Simulation summary

* Ag2 F1 O3 P1 (C2/c, No. 15), Cl(O) defect, 8f lattice site located at 0.15, 0.15, 0.11: HSE06 (+1/-1) charge transition level above the VBM 2.18 eV, (+1/-1) charge transition level below the CBM 0.49 eV
* B-Ta2O5, As(O) defect, 8f lattice site located at 0.11, 0.45, 0.97: r2SCAN with HSE06 band edges (remark: further charges may be stable) (+3/-1) charge transition level above the VBM 3.58 eV, (+3/-1) charge transition level below the CBM 1.11 eV
* ZnInPS (R3m), P vacancy: DD-RSH-CAM (remark: further charges may be stable) (+3/+1) charge transition level above the VBM 0.02 eV, (+3/+1) charge transition level below the CBM 1.94 eV, (+1/0) charge transition level above the VBM 1.14 eV, (+1/0) charge transition level below the CBM 0.81 eV, (0/-1) charge transition level above the VBM 1.54 eV, (0/-1) charge transition level below the CBM 0.42 eV
* α-quartz SiO2 (P3221, No. 154), (S(O)–H(i)) defect complex: PBE0 (+1/-1) charge transition level above the VBM 5.42 eV
* 1T-ZrS2 (P-3m1, No. 164), P(S) defect: r2SCAN+rVV10 with HSE06 band edges (+3/-1) charge transition level above the VBM 0.76 eV, (+3/-1) charge transition level below the CBM 0.91 eV
* zinc-blende CdS, F(S) defect: DD-RSH-CAM (remark: further charges may be stable) (+1/0) charge transition level above the VBM 2.66 eV, (+1/0) charge transition level below the CBM 0.03 eV [observed: CdS (P63mc): defect level below the conduction band = 35.1 meV (for F, donor, S site), defect level below the conduction band = 35 meV (for F, donor, anion site)]
* As2 S1 Se2 (C2/m, No. 12), S(As) defect, 4i site at (0.11, 0, 0.42): DD-RSH-CAM (+1/0) charge transition level above the VBM 0.21 eV, (+1/0) charge transition level below the CBM 0.82 eV, (0/-1) charge transition level above the VBM 0.24 eV, (0/-1) charge transition level below the CBM 0.79 eV, (-1/-3) charge transition level above the VBM 0.74 eV, (-1/-3) charge transition level below the CBM 0.29 eV
* Ba3SrO4 (Cmmm), Cl on O's site, site 4h at 0.26 0 0.5: r2SCAN with HSE06 band edges (remark: further charges may be stable) (+1/0) charge transition level above the VBM 3.40 eV, (+1/0) charge transition level below the CBM 0.00 eV
* α-Al2O3 (R-3c), Ca on Al's site next to Ca on Al's site: HSE06 (remark: the host may rearrange around Ca_Al–Ca_Al(+2); the host may rearrange around Ca_Al–Ca_Al(+1)) (+2/+1) charge transition level above the VBM 0.30 eV, (+2/+1) charge transition level below the CBM 7.81 eV
* K1 Nd1 S2 (R-3m, No. 166), N(S) defect: r2SCAN+rVV10 with HSE06 band edges (remark: further charges may be stable; 4f levels left out) (+2/0) charge transition level above the VBM 0.90 eV, (+2/0) charge transition level below the CBM 2.23 eV, (0/-1) charge transition level above the VBM 0.94 eV, (0/-1) charge transition level below the CBM 2.19 eV
* CuPt-ordered In2AsP (R3m), P vacancy: HSE06 (+1/0) charge transition level above the VBM 0.72 eV, (+1/0) charge transition level below the CBM 0.11 eV, (0/-1) charge transition level above the VBM 0.75 eV, (0/-1) charge transition level below the CBM 0.08 eV
* tetragonal PbTiO3, Bi(Pb) defect: r2SCAN with HSE06 band edges (remark: further charges may be stable) (+1/0) charge transition level above the VBM 2.88 eV, (+1/0) charge transition level below the CBM 0.18 eV